When ZrVW2N2 (Amm2) is calculated with PBEsol+DMFT, the electronic specific heat coefficient is 9.342 mJ/(mol K²).
When Ir2Ni12CuAg (Cmmm) is calculated with PBEsol+DMFT, the electronic specific heat coefficient is 143.34 mJ/(mol K²).
We ran r2SCAN+rVV10 on glassy Hf21.6Mg15.2Sr3.2O56.3N3.6 (remark: a learned potential made the glass) and found that its S_vib at T = 300 K is 2.39 k_B per atom and its ZPE is 67.1 meV atom⁻¹.
We ran DFT-r2SCAN on SrBi(CO3)2 (C2/c) and found that its energy above hull (E_hull) is 87 meV atom⁻¹, its E_coh is 5.46 eV/atom, its electronic density of states at the Fermi level N(E_F) is 0.02 per eV per atom, its bare electronic specific heat coefficient γ is 0.5 mJ/(mol K²), its density is 5.14 g/cm3 and its energy of formation including the spin-orbit interaction is -1.799 eV/atom.
We ran DFT-r2SCAN on Mg8NiPt2 (C2/m) and found that its energy above hull (E_hull) is 59 meV atom⁻¹, its E_coh is 3.12 eV/atom, its electronic density of states at the Fermi level N(E_F) is 0.36 per eV per atom, its bare electronic specific heat coefficient γ is 9.2 mJ/(mol K²), its density is 5.37 g/cm3 and its energy of formation including the spin-orbit interaction is -0.410 eV/atom.
We ran r2SCAN+rVV10 on glassy Si22.1Al10.6Y5.7B2.5O32.5N26.6 (remark: a learned potential made the glass) and found that its S_vib at T = 300 K is 1.58 k_B per atom and its ZPE is 99.7 meV atom⁻¹.
When MgCoGe (P4/nmm) is calculated with DFT-r2SCAN, the constant-volume heat capacity at 50 K is 12.0 J/(mol K), the constant-volume heat capacity at 100 K is 38.1 J/(mol K), the constant-volume heat capacity at 200 K is 61.8 J/(mol K), the constant-volume heat capacity at 298 K is 68.4 J/(mol K), the constant-volume heat capacity at 600 K is 73.2 J/(mol K) and the constant-volume heat capacity at 1000 K is 74.1 J/(mol K).
When Hf2MoB6 (P6/mmm) is calculated with DFT-r2SCAN, the energy above hull (E_hull) is 71 meV atom⁻¹, the E_coh is 6.96 eV/atom, the electronic density of states at the Fermi level N(E_F) is 0.28 per eV per atom, the bare electronic specific heat coefficient γ is 5.94 mJ/(mol K²), the density is 10.06 g/cm3 and the energy of formation including the spin-orbit interaction is -0.792 eV/atom.
We ran PBEsol+DMFT on TaTiPt10 (C2/m) and found that its electronic specific heat coefficient is 22.32 mJ/(mol K²).
When Y2PdSi (Amm2) is calculated with PBEsol+DMFT, the electronic specific heat coefficient is 4.808 mJ/(mol K²).
When TbRuGe (Pnma) is calculated with DFT-r2SCAN, the energy above hull (E_hull) is 51 meV atom⁻¹, the electronic density of states at the Fermi level N(E_F) is 0.73 per eV per atom, the bare electronic specific heat coefficient γ is 5.16 mJ/(mol K²) and the density is 9.86 g/cm3.
We ran r2SCAN+rVV10 on TaV3Se8 (R-3m) and found that its energy above hull (E_hull) is 17 meV atom⁻¹, its E_coh is 4.61 eV/atom, its electronic density of states at the Fermi level N(E_F) is 0.37 per eV per atom, its bare electronic specific heat coefficient γ is 10.6 mJ/(mol K²), its density is 6.13 g/cm3 and its energy of formation including the spin-orbit interaction is -0.878 eV/atom.
We ran DFT-r2SCAN on VCoNi14 (Amm2) and found that its energy above hull (E_hull) is 55 meV atom⁻¹, its E_coh is 4.66 eV/atom, its electronic density of states at the Fermi level N(E_F) is 1.13 per eV per atom, its bare electronic specific heat coefficient γ is 42.4 mJ/(mol K²) and its density is 9.07 g/cm3.
In experiments on unstrained Ti (P63/mmc), the Sommerfeld coefficient is 3.3 mJ/(mol K²) (normal state). When alpha-Ti (P63/mmc) (-1% uniaxial strain along [11-20]) is calculated with PBEsol+DMFT, the electronic specific heat coefficient is 2.735 mJ/(mol K²).
We ran DFT-r2SCAN on CrNi5 (Cmmm) and found that its energy above hull (E_hull) is 28 meV atom⁻¹, its E_coh is 4.43 eV/atom, its electronic density of states at the Fermi level N(E_F) is 1.00 per eV per atom, its bare electronic specific heat coefficient γ is 14.10 mJ/(mol K²) and its density is 8.82 g/cm3.
Experiment gives Pd3P (Pnma) a density of 10.275 g/cm³ (x-ray). We ran DFT-r2SCAN on Pd3P (Pnma) and found that its energy above hull (E_hull) is 0.0 meV atom⁻¹, its E_coh is 4.43 eV/atom, its electronic density of states at the Fermi level N(E_F) is 0.32 per eV per atom, its bare electronic specific heat coefficient γ is 3.04 mJ/(mol K²) and its density is 9.92 g/cm3.